Simulation summary

We ran LDA on AsCuS2Sc2 (I-4m2) and found that its volume of the unit cell is 262.8 Å³ and its number of formula units Z is 2.

When AgCoF6Na2 (P21/c) is calculated with r2SCAN, the volume of the unit cell is 248.6 Å³ and the number of atoms in the cell is 20.

When CrVO4 (P-421m) is calculated with PET-OMat-S (machine-learned potential), the volume of the unit cell is 123.6 Å³, the number of formula units Z is 2 and the volume per atom is 10.30 Å³.

We ran r2SCAN+rVV10 on HgIn2Se2 (P63/mmc) and found that its volume of the unit cell is 306.1 Å³ and its number of formula units Z is 2.